Simulation summary

r2SCAN gives NiIr3Ga4 (space group I4/mmm) an interband ε2 (0.5 eV) of 37, an interband ε2 (0.75 eV) of 21, an interband ε2 (1 eV) of 24, an interband ε2 (1.25 eV) of 20, an interband ε2 (1.5 eV) of 19 and an interband ε2 (2 eV) of 17.

RS-DDH+SOC predicts that Hf3Pt2SSe9 (space group P3m1) (-1% uniaxial strain along [1-100]) has a calculated band gap of 0.5 eV.